monoclinic Cr3Te4 / r²SCAN+rVV10 / mean atomic volume: 24.6 Å³/atom
P63/mmc MoSe2(0001) on Amm2 BaTiO3(100) / r²SCAN+rVV10 / work of separation (WoS): 0.515 J m-2 / shortest distance across the interface: 2.93 Å / potential step due to the interface dipole: -0.379 eV